PET-MAD-S 1.6 (machine-learned potential) gives hexagonal PbSnBi₂ (#187) a cell volume V of 159.9 Å³ and a number of formula units Z of 1.
HSE06 hybrid DFT predicts that trigonal TiNbNi₂Zn₂ (#164) has a volume of the unit cell of 80.79 Å³, a number of formula units Z of 1 and a volume per atom of 13.47 Å³.
r2SCAN meta-GGA predicts that orthorhombic Ba₂MnS₃ (#62) has a unit cell volume of 656.6 Å³ and a number of formula units Z of 4.
DFT (PBEsol) predicts that alpha-Ta5Si3 (I4/mcm) has a volume of the conventional unit cell (32 atoms) of 501.3 Å³.
r2SCAN meta-GGA predicts that monoclinic Sr₂CaSnTeSe₃ (#6) has a unit cell volume of 244.7 Å³ and a number of formula units Z of 1.
DFT (PBEsol) gives monoclinic Ca₂RuRhO₆ (#12) a cell volume V (20 atoms) of 217.9 Å³.
r2SCAN meta-GGA predicts that orthorhombic Y₂InSi (#38) has a unit cell volume (8 atoms) of 200.3 Å³.
PET-OMat-S (machine-learned potential) gives Nb5Ru6Pd (Immm) a unit cell volume of 381.6 Å³ and a number of atoms in the cell of 24.
r2SCAN+U+rVV10 predicts that orthorhombic LiFe₂Br₆ (#58) has a cell volume of 439.4 Å³ and a number of formula units Z of 2.
r2SCAN+rVV10 gives monoclinic PdRuSbTe₃ (#4) a volume of the conventional unit cell (Z = 2) of 285.7 Å³.
r2SCAN meta-GGA predicts that rhombohedral Li₃Ta₈Ir₈Ga₃Sn₅ (#160) has a volume of the conventional unit cell (hexagonal axes, Z = 3) of 1408 Å³ and a volume per atom of 17.38 Å³.
DFT (PBE) gives orthorhombic MnCo₇ (#35) a unit cell volume (Z = 2) of 177.3 Å³.
r2SCAN meta-GGA gives tetragonal Ti₄Fe₅Ga (#123) a unit-cell volume (Z = 1) of 124.6 Å³.
DFT-LDA gives CsI (Fm-3m) a volume of the unit cell of 413.2 Å³ and a number of atoms in the cell of 8.
r2SCAN meta-GGA predicts that rhombohedral HfSeBr₂ (#160) has a conventional cell volume (hexagonal axes, 12 atoms) of 371.8 Å³.
r2SCAN meta-GGA gives TlSe-type TlInSe₂ a conventional cell volume (Z = 4) of 461.6 Å³.